HfMnAg in I4mm | LDA | DOS within ~0.2 eV of E$_F$: 0.858 states/eV per atom | average v$_F$: 2.822 10⁵ m/s | spin polarization near the Fermi level: -42.66 % | highest spin moment of any atom: 2.406 Bohr magnetons
LiKSO$_4$ in No. 82 | PBEsol | lowest ω$_{opt}$(Γ) (< 0 if imaginary): 14.07 cm^-1 | ⟨ε$_∞$⟩: 2.116 | n$_∞$ (orientational average): 1.455 | optical birefringence (extraordinary minus ordinary): -0.004 [lab value: LiKSO4 (II, P63): size of the birefringence 0.0006 (at 546.1 nm); LiKSO4 (P63): refractive index 1.4762 (single crystal, at 486 nm, along c)]
BeSiAsP in No. 24, Al-for-Si substitution, Δμ at the growth limit of lowest defect ΔH$_f$ | r2SCAN with HSE06 band edges | defect formation energy E^f for a mid-gap Fermi level: 0.29 eV
Na$_2$Th(PO$_4$)$_2$ in No. 15 | HSE06 | computed lowest direct bandgap: 6.90 eV | computed SOC-corrected band gap: 6.91 eV | computed minimum direct band gap with spin-orbit coupling: 6.91 eV
Ti4N3 in Cmmm | r2SCAN | phonon cutoff energy: 79 meV
KPuVO$_5$ in No. 15 | r2SCAN+U | number of electrons in occupied 3p states per K atom: 6.0 | VBM-referenced center of mass of the occupied K 3p partial DOS: -12.42 eV | number of electrons in occupied 6d states per Pu atom: 1.3 | VBM-referenced center of mass of the occupied Pu 6d partial DOS: -3.88 eV | number of electrons in occupied 5f states per Pu atom: 4.8 | VBM-referenced center of mass of the occupied Pu 5f partial DOS: -1.37 eV
K$_2$NaGaAs$_2$ in No. 72 | r2SCAN+rVV10 | elastic constant C$_{44}$: 11.3 GPa | elastic constant C$_{55}$: 24.6 GPa | elastic constant C$_{66}$: 13.9 GPa
AgNiRuF$_6$ in No. 163 | r2SCAN+U | E$_{hull}$: 56 meV per atom | ρ$_{calc}$: 4.99 g cm⁻³
melt-quenched amorphous Ge$_{0.33}$Te$_{0.45}$Se$_{0.22}$ | r2SCAN+rVV10 (remark: a learned potential made the glass; this method failed its lab check; its conductivities tend to be low) | κ$_{AF}$(300 K): 0.136 W/mK | 300 K thermal diffusivity: 0.110 mm²/s
Sc$_2$Mg in No. 12 | r2SCAN | ħω_p: 1.83 eV | Fermi velocity v$_F$ (rms): 2.03 ×10⁵ m/s | bulk resistivity × electron mean free path: 34.3 ×10⁻¹⁶ Ω m² | lowest plasma frequency ω$_p$: 1.33 eV | Drude plasma energy (maximum over directions): 2.23 eV | ρ × λ (best axis): 27.4 ×10⁻¹⁶ Ω m²
Li$_2$SnGeBr$_6$ in No. 146 | r2SCAN + spin-orbit coupling | valence-band spin splitting Δ$_v$: 16 meV | linear-in-k valence-band spin-splitting parameter: 0.28 eV Å | CB spin splitting: 81 meV
Ge$_3$N$_4$ in No. 159, Si-for-N substitution, Wyck. 6c, x/a = 0.0, y/b = 0.68, z/c = 0.04 | r2SCAN with HSE06 band edges | number of unpaired electrons (q = +3): 0.00 | number of unpaired electrons (q = +1): 0.00 | number of unpaired electrons (q = 0): 1 | number of unpaired electrons (q = -1): 0.00